When Cs2NaLuF6 (Fm-3m) is calculated with HISS+SOC, the conventional cell volume (40 atoms) is 733.9 Å³ and the volume per atom is 18.35 Å³.
When Zn₄As (Pm-3m) is calculated with PET-OMAD-S (machine-learned potential), the conventional cell volume is 110.2 Å³ and the number of formula units Z is 1.
When ZnSnSe (P3m1) is calculated with LDA, the conventional cell volume (3 atoms) is 63.78 Å³.
When VW2B6 (R-3m) is calculated with r²SCAN+rVV10, the conventional cell volume (hexagonal axes) is 474.1 Å³ and the number of formula units Z is 6.
We ran r2SCAN on MgCdTe₂ (R3m) and found that its conventional cell volume (hexagonal axes, 12 atoms) is 413.6 Å³.
When AuAlS2 (Ibam) is calculated with vdW-DF2, the conventional cell volume (16 atoms) is 388.9 Å³.
When CdHgZn₃Te₅ (R3m) is calculated with PBEsol, the conventional cell volume (hexagonal axes, 30 atoms) is 911.9 Å³.
When NiIr₃ (Pm-3m) is calculated with PBE, the conventional cell volume is 55.26 Å³ and the number of formula units Z is 1.
We ran PBEsol on In₂Ga₂AsSb₃ (R-3m) and found that its conventional cell volume (hexagonal axes) is 577.9 Å³ and its number of atoms in the cell is 24.
We ran r2SCAN on chalcopyrite ZnGeSb2 (I-42d) and found that its conventional cell volume (Z = 4) is 451.7 Å³ and its volume per atom is 28.23 Å³.
When Ni₃PdIn₄ (Im-3m) is calculated with MACE-MPA-0 (machine-learned potential), the conventional cell volume (Z = 2) is 260.9 Å³.
We ran r²SCAN+rVV10 on Nb₇Se₁₂ (C2/m) and found that its conventional cell volume is 813.2 Å³, its number of atoms in the cell is 38 and its volume per atom is 21.40 Å³.
When TiZnSn6 (Pbcm) is calculated with r2SCAN, the conventional cell volume (32 atoms) is 794.9 Å³.
We ran r²SCAN+rVV10 on A15 Zr3Au (Pm-3n) and found that its conventional cell volume (Z = 2) is 165.3 Å³.
When Be₃Hg₂ZnS₆ (P3m1) is calculated with r2SCAN, the conventional cell volume (Z = 1) is 224.5 Å³.
We ran PBE on Pt3Pb2TeS (R3m) and found that its conventional cell volume (hexagonal axes) is 500.4 Å³ and its number of formula units Z is 3.
We ran r2SCAN on Ce₂PrNd₃N₆ (C2/m) and found that its conventional cell volume is 404.9 Å³ and its number of atoms in the cell is 24.
When Ge₃SnS₂Te₂ (P4/mmm) is calculated with PET-OMAD-S (machine-learned potential), the conventional cell volume is 192.9 Å³, the number of formula units Z is 1 and the volume per atom is 24.11 Å³.
When Ru₂CoAl₃ (P4/mmm) is calculated with PBEsol, the conventional cell volume (6 atoms) is 75.64 Å³.
When HgZnSSe (Cm) is calculated with PET-OMat-S (machine-learned potential), the conventional cell volume is 402.3 Å³ and the number of formula units Z is 4.
We ran PBEsol on Nb₂TiVO₈ (Cm) and found that its conventional cell volume (Z = 2) is 303.8 Å³.
We ran PBEsol on cubic ZrN and found that its conventional cell volume is 94.49 Å³, its number of formula units Z is 4 and its volume per atom is 11.81 Å³.
We ran r2SCAN on Gd₅As₂O₁₀Cl (C2/m) and found that its conventional cell volume (Z = 2) is 539.3 Å³.
We ran r²SCAN+U on Y2ZnMnO6 (P21/c) and found that its conventional cell volume is 220.0 Å³ and its number of formula units Z is 2.
When BaSrAlTaO₆ (F-43m) is calculated with HSE06, the conventional cell volume is 488.0 Å³, the number of formula units Z is 4 and the volume per atom is 12.20 Å³.
We ran GFN1-xTB (tight binding) on C₂Ge₃Si₃ (Cm) and found that its conventional cell volume (16 atoms) is 270.7 Å³.
When Nb is calculated with PET-OMAD-S (machine-learned potential), the conventional cell volume (2 atoms) is 35.08 Å³ and the volume per atom is 17.54 Å³.
When Pd₄ZnAl₃ (Im-3m) is calculated with PBEsol, the conventional cell volume (Z = 2) is 223.7 Å³.
We ran r²SCAN+rVV10 on K2MgSn2S6 (C2/m) and found that its conventional cell volume is 541.9 Å³ and its number of atoms in the cell is 22.
We ran r2SCAN on K₂Ti₅Se₈ (P2/m) and found that its conventional cell volume (Z = 1) is 333.0 Å³.
When Ta₂Zr (C2/m) is calculated with PBEsol, the conventional cell volume (Z = 2) is 114.9 Å³.
We ran Tersoff (force field) on Ge₂Si₅ (Cm) and found that its conventional cell volume (28 atoms) is 580.5 Å³.